Calculated properties

At the r2SCAN+U level, CsCo2F6 (space group I41/amd) shows a unit cell volume (Z = 4) of 552.2 Å³ and a volume per atom of 15.34 Å³.